Crystal & Space group & Theory & Formation energy [eV/atom] & experiment \\
\hline
orthorhombic InS & Pnnm, #58 & HSE06+D3 & -0.66 & formation enthalpy = -138.1 kJ/mol (298.15 K) \\
AlSrH4I & C2/m, #12 & r²SCAN & -0.61 & - \\
Co3Ni8 intermetallic & C2/m, #12 & r²SCAN & -0.01 & - \\
niobium fluoride NbF4 & C2/m, #12 & r2SCAN+rVV10 & -3.27 & - \\
Sr2CoAuIn4 intermetallic & Amm2, #38 & r2SCAN+rVV10 & -0.39 & - \\
Rh2CuSi & Fm-3m & r²SCAN & -0.57 & - \\
vanadium niobium aluminum nitride V3NbAl2N2 & P3m1, #156 & GGA-PBEsol & -0.88 & - \\
Ta4Os intermetallic & I4/m, #87 & HSE & -0.33 & - \\